r2SCAN+rVV10 predicts that K<sub>2</sub>NiVS<sub>4</sub> (space group No. 70) has a conduction-band effective mass of 9.10 m_0.

DFT-r2SCAN predicts that VO2F (space group P212121) has a d<sub>NN</sub>(V–O) of 1.64 Å and a d<sub>NN</sub>(V–F) of 1.77 Å.

DFT-r2SCAN gives NaAuSn (space group Pnma) a bulk modulus of 51 GPa.

DFT-r2SCAN gives an In atom occupying an Al lattice site in Pd<sub>2</sub>Au<sub>2</sub>Al (space group No. 139) (1 of 5 replaced) a cell parameter a of 2.989 Å, a cell parameter along the c axis of 17.79 Å, an average nearest-neighbor distance at the 8-coordinate dopant site of 2.678 Å and a lattice volume change on a per-atom basis of 1.874 %.

DFT-r2SCAN gives ZrRh<sub>5</sub>In<sub>4</sub> (space group No. 123) (remark: elastically unstable) an elastic constant C<sub>11</sub> of 162 GPa, an elastic constant C<sub>12</sub> of 227 GPa, an elastic constant C<sub>13</sub> of 125 GPa, an elastic constant C<sub>33</sub> of 262 GPa, an elastic constant C<sub>44</sub> of 74.8 GPa and an elastic constant C<sub>66</sub> of 87.0 GPa.

optB86b-vdW predicts that an In atom occupying a Mg lattice site in chalcopyrite MgSnSb<sub>2</sub> (1 of 10 replaced) (remark: doubtful: it includes the strain energy of another functional's geometry) has a substitutional energy of 0.62 eV.

HSE06+D3(BJ) gives C<sub>10</sub>H<sub>12</sub>O<sub>8</sub> (space group No. 2) (P = 1.5 GPa) a calculated direct gap E<sub>g</sub>,dir of 4.586 eV.

DFT-HSE06 gives Sr(OH)<sub>2</sub> (space group No. 41) a calculated smallest valence-to-conduction band separation at the same k-point of 5.61 eV.

DFT-r2SCAN predicts that a (100)-oriented surface of Zn<sub>2</sub>GeSiAs<sub>4</sub> (space group No. 7) has a surface energy σ of 0.63 J/m2.

DFT-r2SCAN predicts that Zr<sub>3</sub>InC (space group No. 63) has a ⟨ε<sub>2</sub>^inter⟩ (800–2500 nm) of 17.

ensemble Monte Carlo (on r2SCAN's valleys corrected by HSE06) predicts that Zn<sub>2</sub>GeSe<sub>4</sub> (space group No. 121) has a drop in electron drift velocity from its peak to its value at twice the peak field of 14 %, a maximum electron drift velocity of 0.55 10⁷ cm/s, an applied field needed to bring electrons to 90% of their highest drift velocity of 20 kV/cm, an electron drift mobility in the field direction from Monte Carlo simulation of 340 cm²/(V s), an average carrier energy for electrons under a 100 kV/cm applied field of 0.157 eV and a transient electron drift velocity averaged over the initial 50 nm at 100 kV/cm of 0.52 10⁷ cm/s.

DFT-r2SCAN predicts that VCrC (space group No. 14) has a normalized volume derivative of the magnetic moment, (V/M)(dM/dV) of 5.03 and a bulk modulus of 196 GPa.

DFT-r2SCAN gives CaYCuTeS<sub>2</sub> (space group No. 63) a calculated smallest valence-to-conduction band separation at the same k-point of 0.82 eV and a calculated band gap with SOC of 0.78 eV.

r2SCAN+rVV10 predicts that a randomly mixed alloy of Sn<sub>0.857</sub>W<sub>0.143</sub>S<sub>2</sub> (space group No. 164) has a formation energy from the elements of -0.52 eV atom⁻¹.

DFT-r2SCAN predicts that Sr6BiAlB6O18 (space group R-3) has a modulus of rigidity of 45.8 GPa, an elastic modulus (E) of 117 GPa, a Poisson ratio (ν) of 0.28, a theoretical density of 4.68 g cm⁻³, a bulk modulus of 87.4 GPa and an A<sub>U</sub> of 0.18.

PBEsol+SOC gives D022 VPt<sub>3</sub> (space group No. 139) (FM state) a mean density of states in a window of roughly ±0.4 eV centred on E<sub>F</sub> of 0.955 states/eV per atom, a highest spin moment of any atom of 0.482 μB and a maximum absolute local orbital moment of 0.049 μB. Measurements on VPt3 (phase not stated) find an ordered moment of 1 μB (for V, 1.7 K, atomically ordered).